Simulation summary

DFT (r2SCAN) run on tetragonal ZnBeSe2 in P-4m2 finished: calculated a_V (lowest direct gap) = -5.08 eV, bulk modulus B = 72.0 GPa